DFT results

| compound | space group | functional | result |
|---|---|---|---|
| PtCo2Si6 | Immm | PET-OMat-S (machine-learned potential) | volume of the conventional unit cell 249.9 Å³; number of atoms in the cell 18; volume per atom 13.89 Å³ |
| Na$_{2}$CaSe$_{2}$ | Ibam | DFT-LDA | cell volume (20 atoms) 570.0 Å³; volume per atom 28.50 Å³ |
| Ca$_{3}$InO | Pm$\bar{3}$m | r²SCAN | volume of the conventional unit cell 114.8 Å³; number of atoms in the cell 5; volume per atom 22.96 Å³ |
| Mn3Co | I4/mmm | r²SCAN | cell volume 207.4 Å³; number of formula units Z 4; volume per atom 12.96 Å³ |
| LiAgMgSiS$_{4}$ | Pc | r2SCANh | volume of the conventional unit cell 337.4 Å³; number of atoms in the cell 16; volume per atom 21.09 Å³ |
| MgSeO$_{4}$ | Cmcm | MACE-MPA-0 (machine-learned potential) | cell volume V (Z = 4) 307.7 Å³ |
| AlCrS$_{3}$ | P3m1 | r2SCAN+rVV10 | volume of the conventional unit cell 96.30 Å³; number of formula units Z 1 |
| Pt$_{3}$O$_{8}$ | R$\bar{3}$ | GGA-PBEsol | cell volume (hexagonal axes) 347.6 Å³; number of atoms in the cell 33 |
| LaAlSeS | Pm | r2SCAN+D3(BJ) | unit cell volume 93.68 Å³; number of formula units Z 1 |
| CsSrCrF$_{5}$ | I4/mmm | r2SCAN+U+rVV10 | unit-cell volume 530.2 Å³; number of atoms in the cell 32 |
| YNiSi2 | Cmcm | r²SCAN | cell volume 258.2 Å³; number of atoms in the cell 16; volume per atom 16.14 Å³ |
| Sc$_{2}$MnCu$_{3}$ | P6$_{3}$/mmc | r²SCAN | volume of the conventional unit cell 185.0 Å³; number of atoms in the cell 12 |